compound & space group & system & theory & remark & theoretical band-gap energy [eV] \\
\hline
tetragonal HfTaGe & I4/mmm, no. 139 & - & HISS & - & 0.00 \\
tetragonal Ca$_{3}$SnS$_{4}$ & P4/mmm, no. 123 & at p = 6 GPa & B1WC & - & 0.64 \\
tetragonal SrMgTi$_{2}$N$_{4}$ & P4mm, no. 99 & - & DFT-PBEsol & - & 0.71 \\
SrMgRhSn2 & P4/nmm & - & DFT-r2SCAN & - & 0.00 \\
cubic Fe$_{7}$Ni & Fm-3m, no. 225 & - & DFT-HSE06 & not the ground state & 0.00 \\
orthorhombic CdHgZnS$_{3}$ & Pmm2, no. 25 & - & DFT-HSE06 & - & 1.66 \\
trigonal NbVS$_{2}$Se$_{2}$ & P-3m1, no. 164 & ferromagnetic configuration & optB86b-vdW & - & 0.00 \\
BeB2O4 & Cc & - & DFT-HSE06 & - & 9.84 \\